DFT results

Q: What does r2SCAN meta-GGA give for the Mn-Fe-Al-In compound Mn<sub>2</sub>Fe<sub>4</sub>Al<sub>3</sub>In<sub>3</sub> (space group I4/mmm)?
A: The volume of the unit cell (24 atoms) is 364.1 Å³ and the volume per atom is 15.17 Å³.

Q: What does GFN1-xTB (tight binding) give for zincblende SiGe (space group F-43m)?
A: The volume of the unit cell is 185.1 Å³, the number of formula units Z is 4 and the volume per atom is 23.14 Å³.

Q: What does r2SCAN meta-GGA give for Ga3N2 (space group Cmc21)?
A: The volume of the unit cell (160 atoms) is 2046 Å³ and the volume per atom is 12.79 Å³.

Q: What does SevenNet-l3i5 (machine-learned potential) give for the Mn-Ga compound Mn<sub>3</sub>Ga (space group P2<sub>1</sub>/m) (remark: doubtful)?
A: The volume of the unit cell is 95.95 Å³ and the number of atoms in the cell is 8.

Q: What does r2SCAN meta-GGA give for the Er-Rh-Zn compound Er<sub>5</sub>Rh<sub>2</sub>Zn<sub>2</sub> (space group I4/mmm)?
A: The volume of the unit cell (Z = 2) is 391.9 Å³.

Task: estimate the r2SCAN meta-GGA result for Rb<sub>6</sub>AuO<sub>2</sub>I (space group Fm-3m).
Answer: volume of the unit cell 1362 Å³ and number of formula units Z 4

Q: What does HSE06 hybrid DFT give for the V-Pd-Ni-Ru compound V<sub>2</sub>Pd<sub>8</sub>NiRu (space group C2/m)?
A: The volume of the unit cell (Z = 2) is 333.8 Å³.

Q: What does r2SCAN meta-GGA give for MgPt7Ge2Bi2 (space group I4/mmm)?
A: The volume of the unit cell (24 atoms) is 472.3 Å³.

Task: estimate the MS2 result for AgAlTe2 (space group I-42d).
Answer: volume of the unit cell (16 atoms) 478.7 Å³

Task: estimate the DFT (PBEsol) result for the W-Mo compound W<sub>6</sub>Mo (space group I4/mmm).
Answer: volume of the unit cell 218.9 Å³, number of formula units Z 2 and volume per atom 15.64 Å³

Q: What does DFT (PBEsol) give for MoIr4Al5 (space group P4/mmm)?
A: The volume of the unit cell is 136.4 Å³ and the number of atoms in the cell is 10.

Task: estimate the HSE06 hybrid DFT result for PbOsF6 (space group R-3).
Answer: volume of the unit cell (hexagonal axes, Z = 3) 334.7 Å³

Task: estimate the r2SCAN meta-GGA result for the Ti-Ta-Nb-W compound TiTaNbW (space group F-43m).
Answer: volume of the unit cell 273.9 Å³ and number of formula units Z 4

Task: estimate the r2SCAN meta-GGA result for Ra<sub>2</sub>WO<sub>5</sub> (radium tungsten oxide) (space group Pna2<sub>1</sub>).
Answer: volume of the unit cell 523.5 Å³ and number of formula units Z 4

Q: What does r²SCAN+rVV10 give for BiRuTaO<sub>7</sub> (bismuth ruthenium tantalum oxide) (space group P2<sub>1</sub>)?
A: The volume of the unit cell is 532.4 Å³ and the number of atoms in the cell is 40.

Q: What does DFT-LDA give for Al<sub>2</sub>NP (space group P3m1)?
A: The volume of the unit cell (Z = 1) is 58.33 Å³.

Q: What does r²SCAN+rVV10 give for Fr<sub>3</sub>RbTe<sub>2</sub> (francium rubidium telluride) (space group P-4m2)?
A: The volume of the unit cell (6 atoms) is 351.2 Å³.

Task: estimate the r²SCAN+rVV10 result for HgNiPaSe3 (space group P-1).
Answer: volume of the unit cell (Z = 2) 337.0 Å³

Task: estimate the DFT-LDA result for the Nb-V-Mo compound Nb<sub>2</sub>VMo (space group F-43m).
Answer: volume of the unit cell 246.1 Å³ and number of formula units Z 4

Q: What does HSE06 hybrid DFT give for the Hf-Pd-Cu compound HfPd<sub>2</sub>Cu (space group I4/mmm)?
A: The volume of the unit cell (8 atoms) is 123.0 Å³.

Q: What does DFT (PBE) give for SnSi<sub>3</sub>O<sub>8</sub> (space group R3m)?
A: The volume of the unit cell (hexagonal axes) is 716.0 Å³ and the number of atoms in the cell is 36.

Task: estimate the r2SCAN meta-GGA result for Cs<sub>2</sub>H (cesium hydride) (space group P4<sub>2</sub>/mnm).
Answer: volume of the unit cell 304.5 Å³ and number of formula units Z 2

Q: What does r2SCAN meta-GGA give for Ag<sub>2</sub>In<sub>4</sub>BiSbTe<sub>4</sub> (space group C222)?
A: The volume of the unit cell is 841.3 Å³ and the number of formula units Z is 2.

Task: estimate the DFT (PBE) result for α-Ti (space group P6<sub>3</sub>/mmc).
Answer: volume of the unit cell (2 atoms) 34.87 Å³ and volume per atom 17.43 Å³